DFT results

[r2SCAN meta-GGA] Au₈Bi₃Sr in P3m1, No. 156: ε1 at 633 nm = -7.8, optical dielectric constant (imaginary part, 633 nm) = 31